Calculated properties

Task: estimate the DFT (r2SCAN) result for La₂TaN₂S₂ in I4/mmm (face: (0 0 1)).
Answer: area fraction of {001} facets in the Wulff shape 57 %